DFT results

- ScAuGe (space group P63mc), +1% biaxial strain in the (0001) plane, other dimensions held: DFT-PBEsol Drude plasma energy (mean over directions) 1.528 eV, Drude plasma energy (in the basal plane) 1.684 eV, Drude plasma energy (along c) 1.153 eV, resistivity times mean free path, ρλ (mean over directions) 76.16 10⁻¹⁶ Ω m², resistivity times mean free path, ρλ (in the basal plane) 73.03 10⁻¹⁶ Ω m², resistivity times mean free path, ρλ (along c) 83.30 10⁻¹⁶ Ω m²